Within r²SCAN+rVV10, SiBCP [#25] is found to have a unit cell volume of 308.0 Å³ and a number of atoms in the cell of 28.

Within SevenNet-l3i5 (machine-learned potential), ScNiGa [#74] is found to have a volume of the unit cell (12 atoms) of 185.5 Å³.

LaZrTaO6 [#149] was studied in PBE0, where its unit cell volume (9 atoms) equals 129.4 Å³.

Within r²SCAN+D3(BJ), cubic cesium cadmium chloride [#221] is found to have a volume of the unit cell (Z = 1) of 143.2 Å³.